Simulation summary

r²SCAN+rVV10 predicts that amorphous Si71La19Sr10 oxide (remark: a learned potential made the glass) has a harmonic heat capacity (500 K) of 0.683 J/(g K) and a harmonic heat capacity (600 K) of 0.721 J/(g K).

r²SCAN+rVV10 gives a-Ta2O5-Al2O3-HfO2 (molar ratio 27.9:27.1:45) (remark: a learned potential made the glass) a harmonic heat capacity (100 K) of 0.132 J/(g K), a harmonic heat capacity (150 K) of 0.202 J/(g K), a harmonic heat capacity (200 K) of 0.259 J/(g K), a harmonic heat capacity (250 K) of 0.304 J/(g K), a harmonic heat capacity (300 K) of 0.338 J/(g K) and a harmonic heat capacity (400 K) of 0.383 J/(g K).

r²SCAN+rVV10 predicts that a-La0.47Al0.28Hf0.25O0.75N0.59 (remark: a learned potential made the glass) has a harmonic heat capacity (500 K) of 0.380 J/(g K) and a harmonic heat capacity (600 K) of 0.392 J/(g K).

r²SCAN+rVV10 gives amorphous P12Ge11As9Se68 (remark: a learned potential made the glass) a harmonic heat capacity (100 K) of 0.227 J/(g K), a harmonic heat capacity (150 K) of 0.274 J/(g K), a harmonic heat capacity (200 K) of 0.300 J/(g K), a harmonic heat capacity (250 K) of 0.314 J/(g K), a harmonic heat capacity (300 K) of 0.323 J/(g K) and a harmonic heat capacity (400 K) of 0.332 J/(g K).

r²SCAN+rVV10 predicts that a-Se67As18Ge15 (remark: a learned potential made the glass) has a harmonic heat capacity (500 K) of 0.316 J/(g K) and a harmonic heat capacity (600 K) of 0.318 J/(g K).

r2SCAN meta-GGA gives Fe78P13Nb9 amorphous alloy (remark: a learned potential made the glass; some cells are partly ordered) a harmonic heat capacity (100 K) of 0.236 J/(g K), a harmonic heat capacity (150 K) of 0.321 J/(g K), a harmonic heat capacity (200 K) of 0.366 J/(g K), a harmonic heat capacity (250 K) of 0.391 J/(g K), a harmonic heat capacity (300 K) of 0.406 J/(g K) and a harmonic heat capacity (400 K) of 0.423 J/(g K).

r2SCAN meta-GGA predicts that Cu64Y23Ti13 amorphous alloy (remark: a learned potential made the glass) has a harmonic heat capacity (100 K) of 0.259 J/(g K), a harmonic heat capacity (150 K) of 0.311 J/(g K), a harmonic heat capacity (200 K) of 0.335 J/(g K), a harmonic heat capacity (250 K) of 0.347 J/(g K), a harmonic heat capacity (300 K) of 0.354 J/(g K) and a harmonic heat capacity (400 K) of 0.361 J/(g K).

r²SCAN+rVV10 gives a-SiO2-P2O5-ZrO2 (molar ratio 74.4:11.1:14.4) (remark: a learned potential made the glass) a harmonic heat capacity (500 K) of 0.867 J/(g K) and a harmonic heat capacity (600 K) of 0.923 J/(g K).

r²SCAN+rVV10 gives a-La2O3-ZrO2 (molar ratio 90.5:9.5) (remark: a learned potential made the glass) a harmonic heat capacity (100 K) of 0.177 J/(g K), a harmonic heat capacity (150 K) of 0.246 J/(g K), a harmonic heat capacity (200 K) of 0.291 J/(g K), a harmonic heat capacity (250 K) of 0.319 J/(g K), a harmonic heat capacity (300 K) of 0.337 J/(g K) and a harmonic heat capacity (400 K) of 0.358 J/(g K).

r²SCAN+rVV10 predicts that a-SiO2-P2O5 (molar ratio 88.9:11.1) (remark: a learned potential made the glass) has a harmonic heat capacity (500 K) of 0.964 J/(g K) and a harmonic heat capacity (600 K) of 1.03 J/(g K).

r²SCAN+rVV10 gives a-ZnO-SnO2-Ga2O3 (molar ratio 55.2:40.6:4.2) (remark: a learned potential made the glass) a harmonic heat capacity (100 K) of 0.192 J/(g K), a harmonic heat capacity (150 K) of 0.279 J/(g K), a harmonic heat capacity (200 K) of 0.346 J/(g K), a harmonic heat capacity (250 K) of 0.395 J/(g K), a harmonic heat capacity (300 K) of 0.431 J/(g K) and a harmonic heat capacity (400 K) of 0.476 J/(g K).

r²SCAN+rVV10 predicts that amorphous Ta84Ba16 oxide (remark: a learned potential made the glass) has a harmonic heat capacity (500 K) of 0.342 J/(g K) and a harmonic heat capacity (600 K) of 0.354 J/(g K).

r²SCAN+rVV10 predicts that a-In0.95Zn0.05O1.475 (remark: a learned potential made the glass) has a harmonic heat capacity (500 K) of 0.416 J/(g K) and a harmonic heat capacity (600 K) of 0.427 J/(g K).

r²SCAN+rVV10 predicts that amorphous Si77H23 at 2.113 g/cm³ (remark: a learned potential made the glass) has a harmonic heat capacity (500 K) of 0.952 J/(g K) and a harmonic heat capacity (600 K) of 0.990 J/(g K).

r²SCAN+rVV10 gives a-Zn0.8In0.2O1.1 (remark: a learned potential made the glass) a harmonic heat capacity (500 K) of 0.518 J/(g K) and a harmonic heat capacity (600 K) of 0.531 J/(g K).

r²SCAN+rVV10 predicts that amorphous Si81Sr19 oxynitride with 56% N (remark: a learned potential made the glass) has a harmonic heat capacity (500 K) of 0.794 J/(g K) and a harmonic heat capacity (600 K) of 0.844 J/(g K).